Formula	Symmetry	Theory	Result
PtGaF$_6$	P-1	r2SCAN meta-GGA	maximum local spin magnetic moment μ$_{spin}$ within a sphere 0.56 μB
HfMnRh$_2$	P4/mmm	r2SCAN meta-GGA	maximum local spin magnetic moment μ$_{spin}$ within a sphere 4.14 μB
V$_2$MoZn	Cmmm	r2SCAN meta-GGA	maximum local spin magnetic moment μ$_{spin}$ within a sphere 1.24 μB
MnRuIrAl	F-43m	r2SCAN meta-GGA	maximum local spin magnetic moment μ$_{spin}$ within a sphere 3.43 μB
URhGa	P-62m	r2SCAN meta-GGA	maximum local spin magnetic moment μ$_{spin}$ within a sphere 1.99 μB
MnRuPdAl	F-43m	r2SCAN meta-GGA	maximum local spin magnetic moment μ$_{spin}$ within a sphere 3.83 μB
Fe$_{11}$O$_{12}$	P-1	r2SCAN+U	maximum local spin magnetic moment μ$_{spin}$ within a sphere 3.88 μB
YW$_2$MoO$_8$	P2/c	r2SCAN+U	maximum local spin magnetic moment μ$_{spin}$ within a sphere 1.70 μB; min E(other magnetic orders) − min E(altermagnetic orders) -9.3 meV per magnetic atom
CuCrSnTe$_4$	Imma	r2SCAN+rVV10	maximum local spin magnetic moment μ$_{spin}$ within a sphere 3.13 μB; min E(other magnetic orders) − min E(altermagnetic orders) -31 meV per magnetic atom
YCoGe	Pnma	r2SCAN meta-GGA	maximum local spin magnetic moment μ$_{spin}$ within a sphere 1.35 μB; min E(other magnetic orders) − min E(altermagnetic orders) -4.3 meV per magnetic atom
Hf$_3$Mn$_2$Fe$_7$	R-3m	r2SCAN meta-GGA	maximum local spin magnetic moment μ$_{spin}$ within a sphere 3.09 μB
IrH2F6	P21/c	r2SCAN+rVV10	maximum local spin magnetic moment μ$_{spin}$ within a sphere 0.46 μB; mean spin-splitting energy over the uppermost 1 eV of the occupied bands 0.005 eV; average spin splitting in the lowest 1 eV of unoccupied states 0.006 eV; min E(other magnetic orders) − min E(altermagnetic orders) 0.3 meV per magnetic atom